* Pt2Cm2O7 (No. 227): r²SCAN formation enthalpy -2.06 eV per atom
* gallium(II) oxide (GaO) (No. 58): r2SCAN+rVV10 formation enthalpy -1.76 eV per atom
* Heusler Pd2HfAl (Fm-3m): GGA-PBE formation enthalpy -0.81 eV per atom
* marcasite-type OsAs2: GGA-PBEsol formation enthalpy -0.24 eV per atom
* In2AlPTe3 (No. 8): PET-OMat-S (machine-learned potential) formation enthalpy -0.34 eV per atom
* C14H10O2N4 (No. 2): r2SCAN+rVV10 formation enthalpy -0.04 eV per atom
* Ti5S8 (No. 8): r2SCAN+rVV10 formation enthalpy -1.59 eV per atom
* Na3B6O10Br (No. 62): r²SCAN formation enthalpy -2.49 eV per atom
* Cu2ZnHfSe4 (No. 121): r2SCAN+SOC formation enthalpy -0.74 eV per atom
* La2RuRhB2N2 (No. 115): r²SCAN formation enthalpy -1.13 eV per atom
* MnNi6Cd (No. 187): PET-OMat-S (machine-learned potential) formation enthalpy 0.04 eV per atom
* CdSnBr6 (No. 147): GGA-PBEsol formation enthalpy -0.82 eV per atom
* Cu2CrS4 (I-42m): TM (remark: doubtful: it includes the strain energy of another functional's geometry) formation enthalpy -0.37 eV per atom
* Bi2S0.75Se2.25 (Pnma), random alloy: r2SCAN+rVV10 formation enthalpy -0.43 eV per atom
* BiSbS3 (Pnma): HSE06+D3 formation enthalpy -0.37 eV per atom
* MgZr4Rh (P4/mmm): r²SCAN formation enthalpy -0.29 eV per atom
* Ag4SeF2 (No. 139): SevenNet-l3i5 (machine-learned potential) formation enthalpy -0.52 eV per atom
* Eu2ZnN2 (No. 139): r²SCAN formation enthalpy -0.92 eV per atom
* Ra(OH)Br·2H2O (No. 129): r2SCAN+rVV10 formation enthalpy -1.54 eV per atom
* PbCuF6 (No. 2): r2SCAN+U formation enthalpy -2.02 eV per atom
* Na2CaPuBr8 (No. 10): r2SCAN+rVV10 formation enthalpy -1.80 eV per atom
* Ba4SrHf5O15 (R-3m): r²SCAN formation enthalpy -3.64 eV per atom
* divanadium pentoxide (V2O5) (No. 55): r²SCAN formation enthalpy -2.42 eV per atom [experiment: V2O5 (Pmmn): formation enthalpy -373 kcal/mol (298 K)]
* Ca3BiClBr2 (No. 123): r²SCAN formation enthalpy -1.98 eV per atom